Computed values

crystal  space group  theory  result
Mg2Sn3S3Se2  R-3m  HSE06 hybrid DFT  density ρ 4.744 g/cm3; mean distance to the closest neighbouring atom 2.788 Å; unit-cell parameter a 4.010 Å; lattice parameter c 49.68 Å; average Sn-site bond length (6 nearest neighbors) 2.930 Å
Ba2HgNpS6  P2_1/c  r2SCAN+rVV10  magnitude of the spin contribution to the neptunium magnetic moment in the presence of SOC 1.51 μB
Sm4RhTl  F-43m  r2SCAN with the coupling to phonons  linear specific heat coefficient at the r2SCAN level 14.24 mJ/(mol K²)
Au4Ga3Sb3  P3m1  HISS  volume 22 A^3/atom